Calculated properties

According to r2SCAN+D4, boron thiophosphate (space group No. 23) has a lowest optical phonon frequency ω_opt(Γ) of 79 cm-1 and a frequency of the highest optical mode at the Γ point (LO–TO splitting included) of 750 cm-1.

According to r2SCAN+rVV10, SnB2O3F2 (space group No. 143) has a lowest optical phonon frequency ω_opt(Γ) of 83 cm-1, a frequency of the highest optical mode at the Γ point (LO–TO splitting included) of 1213 cm-1 and a minimum eigenvalue of the static dielectric tensor of 9.13.

At the r2SCAN+rVV10 level, mercury(II) tellurite (space group No. 4) shows a lowest optical phonon frequency ω_opt(Γ) of 30 cm-1, a frequency of the highest optical mode at the Γ point (LO–TO splitting included) of 782 cm-1 and a minimum eigenvalue of the static dielectric tensor of 14.53.

According to r2SCAN+rVV10, IrSi3P3 (space group No. 8) has a lowest optical phonon frequency ω_opt(Γ) of 197 cm-1 and a frequency of the highest optical mode at the Γ point (LO–TO splitting included) of 564 cm-1.

At the r2SCAN+rVV10 level, lithium superoxide (space group No. 12) shows a lowest optical phonon frequency ω_opt(Γ) of 115 cm-1 and a frequency of the highest optical mode at the Γ point (LO–TO splitting included) of 1173 cm-1.

According to r2SCAN+rVV10, lead scandium fluoride (Pb3ScF9) (space group No. 148) has a lowest optical phonon frequency ω_opt(Γ) of 37 cm-1, a frequency of the highest optical mode at the Γ point (LO–TO splitting included) of 537 cm-1 and a minimum eigenvalue of the static dielectric tensor of 21.19.

At the r2SCAN+rVV10 level, tetragonal barium tetrafluorostannate shows a lowest optical phonon frequency ω_opt(Γ) of 50 cm-1, a frequency of the highest optical mode at the Γ point (LO–TO splitting included) of 460 cm-1 and a minimum eigenvalue of the static dielectric tensor of 7.67.

At the r2SCAN+rVV10 level, Po3TeO9 (space group R-3) shows a lowest optical phonon frequency ω_opt(Γ) of 54 cm-1, a frequency of the highest optical mode at the Γ point (LO–TO splitting included) of 785 cm-1 and a minimum eigenvalue of the static dielectric tensor of 12.81.

At the r2SCAN+rVV10 level, K5Ti3O6F5 (space group No. 11) shows a lowest optical phonon frequency ω_opt(Γ) of 37 cm-1 and a frequency of the highest optical mode at the Γ point (LO–TO splitting included) of 911 cm-1.

At the r2SCAN+rVV10 level, BiBr2F (space group No. 71) shows a lowest optical phonon frequency ω_opt(Γ) of 33 cm-1 and a frequency of the highest optical mode at the Γ point (LO–TO splitting included) of 396 cm-1.

According to r2SCAN+rVV10, ferroelectric tin thiohypodiphosphate has a lowest optical phonon frequency ω_opt(Γ) of 27 cm-1 and a maximum zone-center phonon frequency without the nonanalytic correction of 622 cm-1.

According to r2SCAN+rVV10, AgNCl (space group Fddd) has a lowest optical phonon frequency ω_opt(Γ) of -23 cm-1 and a frequency of the highest optical mode at the Γ point (LO–TO splitting included) of 2386 cm-1.

According to r2SCAN+rVV10, Bi2ZrB2O8 (space group R-3m) has a lowest optical phonon frequency ω_opt(Γ) of -234 cm-1 and a frequency of the highest optical mode at the Γ point (LO–TO splitting included) of 1090 cm-1.

At the r2SCAN+rVV10 level, antimony trisulfide (space group No. 11) shows a lowest optical phonon frequency ω_opt(Γ) of 22 cm-1, a frequency of the highest optical mode at the Γ point (LO–TO splitting included) of 350 cm-1 and a mean infrared-active phonon frequency of 55 cm-1.

According to r2SCAN+rVV10, silica (space group No. 9) has a lowest optical phonon frequency ω_opt(Γ) of 50 cm-1 and a frequency of the highest optical mode at the Γ point (LO–TO splitting included) of 1283 cm-1.

According to PBEsol, sodium rhodium hydride (NaRhH3) (space group No. 221) has a lowest optical phonon frequency ω_opt(Γ) of 192 cm-1, a maximum zone-center phonon frequency without the nonanalytic correction of 1484 cm-1 and a H vibrational wavenumber (in phase with its own images) of 984 cm-1.